We ran r2SCAN on Al3 Pt1 Y2 in #194 and found that its E_hull is 47 meV atom⁻¹, its cohesive energy is 4.98 eV per atom, its D(E_F) is 0.75 per eV per atom, its bare Sommerfeld coefficient is 10.56 mJ/(mol K²), its density is 6.51 g cm⁻³ and its SOC-corrected formation energy is -0.862 eV per atom.
We ran r2SCAN+U on Co1 Ir1 O6 Pt1 in #163 and found that its E_hull is 97 meV atom⁻¹, its D(E_F) is 0.15 per eV per atom, its bare Sommerfeld coefficient is 3.24 mJ/(mol K²), its density is 9.19 g cm⁻³ and its SOC-corrected formation energy is -0.873 eV per atom.
We ran r2SCAN on Au1 Ni4 Ta1 in #216 and found that its E_hull is 0.0 meV atom⁻¹, its cohesive energy is 5.24 eV per atom, its D(E_F) is 0.66 per eV per atom, its bare Sommerfeld coefficient is 9.42 mJ/(mol K²), its density is 13.72 g cm⁻³ and its SOC-corrected formation energy is -0.247 eV per atom.
When Sc4 Se3 Si1 in #139 is calculated with r2SCAN, the E_hull is 3 meV atom⁻¹, the cohesive energy is 5.17 eV per atom, the D(E_F) is 0.41 per eV per atom, the bare Sommerfeld coefficient is 7.76 mJ/(mol K²) and the density is 4.52 g cm⁻³.
When Al2 La1 Zn10 in #69 is calculated with r2SCAN, the E_hull is 46 meV atom⁻¹, the cohesive energy is 2.19 eV per atom, the D(E_F) is 0.26 per eV per atom, the bare Sommerfeld coefficient is 7.8 mJ/(mol K²) and the density is 6.72 g cm⁻³.
When BaSc2Bi2 in I4/mmm is calculated with r2SCAN+rVV10, the E_hull is 50 meV atom⁻¹, the cohesive energy is 4.01 eV per atom, the D(E_F) is 0.50 per eV per atom, the bare Sommerfeld coefficient is 5.90 mJ/(mol K²), the density is 6.60 g cm⁻³ and the SOC-corrected formation energy is -0.839 eV per atom.
We ran r2SCAN on PbGaTeO6 in P-31c and found that its E_hull is 33 meV atom⁻¹, its cohesive energy is 4.14 eV per atom, its D(E_F) is 0.24 per eV per atom, its bare Sommerfeld coefficient is 5.04 mJ/(mol K²), its density is 7.24 g cm⁻³ and its SOC-corrected formation energy is -1.324 eV per atom.
We ran r2SCAN on CoNi3 in Imm2 and found that its E_hull is 39 meV atom⁻¹, its cohesive energy is 4.65 eV per atom, its D(E_F) is 1.06 per eV per atom, its bare Sommerfeld coefficient is 10.00 mJ/(mol K²) and its density is 9.23 g cm⁻³.